First-principles data

r2SCAN predicts that trigonal CaRu2O6 (P-31m, #162) has a decomposition energy per O2 released of 1.66 eV per molecule and a weight fraction released as O2 in the first step of 2.4 %.